First-principles data

formula & symmetry & theory & result \\
\hline
ZrFe2Cu & R3m & DFT-r2SCAN & unit-cell volume (hexagonal axes, Z = 45) 2549 Å³ \\
monoclinic Pt$_2$HgCoO$_4$ & P2/m & MACE-MPA-0 (machine-learned potential) & unit cell volume 102.5 Å³; number of formula units Z 1 \\
monoclinic Fe$_4$RhIr & C2/m & DFT-r2SCAN & unit cell volume 155.0 Å³; number of atoms in the cell 12 \\
tetragonal HfCd & P4/nmm & SevenNet-l3i5 (machine-learned potential) & cell volume 88.17 Å³; number of formula units Z 2 \\
Co3NiSi8 & Pm-3m & MACE-MPA-0 (machine-learned potential) & volume of the unit cell (12 atoms) 156.5 Å³ \\
tetragonal HfMoSi$_4$ & P4/mmm & DFT-PBEsol & conventional cell volume 86.71 Å³; number of atoms in the cell 6 \\
tetragonal CoIrAl$_2$ & P4/mmm & DFT-r2SCAN & cell volume V (Z = 1) 50.60 Å³; volume per atom 12.65 Å³ \\
beta-tetrathiafulvalene (C$_6$H$_4$S$_4$) & - & rVV10 & cell volume (56 atoms) 792.0 Å³ \\
Sn2PbSi & I-42d & DFT-HSE06 & cell volume (Z = 4) 512.4 Å³ \\
Ti4Co8Sn3Si & R-3m & DFT-r2SCAN & unit-cell volume (hexagonal axes) 640.0 Å³; number of formula units Z 3; volume per atom 13.33 Å³ \\
corundum-type Mg$_4$Nb$_2$O$_9$ & - & revPBE & conventional cell volume 339.6 Å³; number of formula units Z 2 \\
Ba2LaVO6 & Fm-3m & PET-OMAD-S (machine-learned potential) & unit cell volume 609.7 Å³; number of atoms in the cell 40 \\
tetragonal CaMg$_2$Cu$_2$ & I4/mmm & DFT-r2SCAN & conventional cell volume 204.4 Å³; number of atoms in the cell 10 \\
BaCu2O4 & I41/a & DFT-PBE & cell volume 384.4 Å³; number of formula units Z 4 \\
orthorhombic YCoZn & Amm2 & DFT-r2SCAN & unit cell volume (Z = 6) 325.1 Å³ \\
monoclinic SrAlSbTe$_4$ & C2/m & DFT-r2SCAN & conventional cell volume (28 atoms) 1053 Å³ \\
rock-salt lanthanum monoselenide & - & RPBE & unit-cell volume (Z = 4) 233.6 Å³ \\
monoclinic TlHg$_2$Cl$_5$ & P2$_1$/m & r²SCAN+rVV10 & cell volume V (16 atoms) 435.4 Å³; volume per atom 27.21 Å³ \\
Sc3Ga2N5 & C2/m & DFT-PBEsol & cell volume V 211.7 Å³; number of formula units Z 2 \\
MoSi2-type Zr$_2$Pd & I4/mmm & PET-OMat-S (machine-learned potential) & volume of the conventional unit cell (Z = 2) 120.8 Å³ \\
hcp yttrium & - & SCAN & unit cell volume (2 atoms) 66.49 Å³ \\
hexagonal Zr$_5$Sn$_3$N & P6$_3$/mcm & DFT-r2SCAN & unit cell volume (18 atoms) 357.5 Å³ \\
orthorhombic titanium monosilicide & Cmmm & DFT-PBE & conventional cell volume (Z = 2) 58.36 Å³ \\
Na2Cd & P63/mmc & r²SCAN+rVV10 & conventional cell volume 170.9 Å³; number of atoms in the cell 6 \\
CoRu2Al3 & P-3m1 & PET-OMat-S (machine-learned potential) & unit cell volume (Z = 1) 77.89 Å³ \\
tetragonal Ba$_2$ZrTiO$_6$ & P4/mmm & DFT-PBEsol & unit cell volume (10 atoms) 137.2 Å³; volume per atom 13.72 Å³ \\
hexagonal CaIrB & P$\bar{6}$m2 & rVV10 & volume of the unit cell (Z = 1) 51.72 Å³; volume per atom 17.24 Å³ \\
4H-germanium & - & DFT-PBE & unit cell volume 192.1 Å³; number of atoms in the cell 8 \\
monoclinic Ga$_3$Al$_2$P$_3$Sb$_2$ & Cm & DFT-r2SCAN & unit cell volume 473.9 Å³; number of formula units Z 2 \\
triclinic HgGa$_2$TeSe$_3$ & P1 & r²SCAN+rVV10 & unit-cell volume (7 atoms) 190.0 Å³; volume per atom 27.15 Å³ \\
tetragonal Rb$_2$ScAlF$_4$Cl$_4$ & I4/mmm & DFT-HSE06 & conventional cell volume (24 atoms) 511.3 Å³ \\
AuAlCl4 & C2/m & PBEsol+D3 & unit-cell volume (Z = 2) 249.9 Å³ \\